Calculated properties

When monoclinic Sc6CoPtCu4 (space group #12) is calculated with DFT-PBEsol, the mean separation ⟨d⟩ between cobalt and its 8 closest neighbors is 2.746 Å and the mean separation ⟨d⟩ between platinum and its 8 closest neighbors is 2.767 Å.